Simulation summary

* Y2SnSb (Cmcm): RPA on RPBE's orbitals, for r2SCAN+rVV10's lowest face surface formation energy calculated within the random-phase approximation (RPA) 0.79 J/m²
* L21 Cu$_{2}$HfAl: RPA on RPBE's orbitals, for r2SCAN's lowest face surface formation energy calculated within the random-phase approximation (RPA) 2.08 J/m²